DFT results

compound  space group  theory  remark  total magnetic moment per formula unit [μB]
Rb3MnO4  I-42m  DD-RSH-CAM  other calculations of this phase find no net moment  2.0
Rb2ZnSiS4  C2  HSE  -  0.00
AgFeVO4  Imma  PBE+U  another spin order may be lower  4.00
Na4GaGe  P4/nmm  r²SCAN  -  0.00
Sc8C2O  C2/m  r²SCAN  -  0.00
Ba3FeSbO7  Cmcm  r2SCAN+U  -  0.00
NaGeTaO5  C2/c  r2SCAN+rVV10  -  0.00
PdIrCo4Pt2  P2/m  r²SCAN  another spin order may be lower  9.21
Mn4SeTe3  P4mm  LAK  not the ground state  10.60
SrSnNbN3  Pna2_1  r²SCAN  -  0.00
Ba2MnCrO6  P4/mmm  PBE+U  another spin order may be lower  4.98
Sc3Rh4Al  R-3m  r²SCAN  -  0.00
Co2TiGa  Fm-3m  PBE0  in its own antiferromagnetic order  0.00
CoFe  P-6m2  GGA-PBEsol  not the ground state  4.05
MgFeF5  P21/c  r2SCAN+U  -  0.00
Lu2Po2S  R-3m  HSE06+D3  -  0.00
AlGeBi  R-3m  r2SCAN+rVV10  -  0.00
CsGaO2  Fd-3m  HSE  -  0.00
ErMn2Ge2  I4/mmm  GGA-PBEsol  other calculations of this phase find no net moment  6.50
TiSe2S  P21/m  vdW-DF-cx  -  0.00
ZrBeSi  P63/mmc  r²SCAN  -  0.00
Sc3CrO6  R-3  HSE  in its own antiferromagnetic order  0.00
CdB2O4  P2_1/c  HSE  -  0.00
KHg4Ga5Se6S6  P1  r²SCAN  -  0.00